When titanite-type CaAlTaO5 is calculated with r2SCAN, the m*_DOS (electrons) is 1.6 m₀, the effective density of states in the conduction band at room temperature is 5.2e+19 cm^-3, the energy distance from the lowest conduction band to the next is 0.10 eV, the effective hole mass is 3.1 m₀, the mdh* is 5.0 m₀ and the NV (300 K) is 2.8e+20 cm^-3.